Computed values

According to DFT-r2SCAN, amorphous Si58Y30Sc12 oxynitride with 5% N (remark: a learned potential made the glass) has a calculated gap with tail states of 4.113 eV.
According to r2SCAN + SOC, mobile electrons in monoclinic Sr2Sb2O2S3 [C2/m, no. 12] has a Seebeck coefficient S at T = 900 K and doping concentration 1e+18 cm⁻³ of -655 μV K⁻¹, a Seebeck coefficient S at T = 900 K and doping concentration 1e+19 cm⁻³ of -459 μV K⁻¹, a Seebeck coefficient S at T = 900 K and doping concentration 1e+20 cm⁻³ of -266 μV K⁻¹ and a Seebeck coefficient S at T = 900 K and doping concentration 1e+21 cm⁻³ of -98 μV K⁻¹.
At the DFT-r2SCAN level, trigonal Ba3NpTi2O9 [P-3m1, no. 164] shows a m_n* parallel to the (001) plane of 1.2 mₑ and an electron effective mass along [001] of 1.5 mₑ.
At the DFT-r2SCAN level, Mn3SnC [Pm-3m] shows a carbon electric field gradient (V_zz) of 0.18 ×10²¹ V/m² and a quadrupole asymmetry parameter for carbon of 0.00.